Computed values

When inverse Heusler Co₂NiGa is calculated with PBEsol+DMFT, the largest lasting moment of a d shell in the paramagnet is 1.731 μB and the largest instantaneous moment of a d shell is 1.916 μB.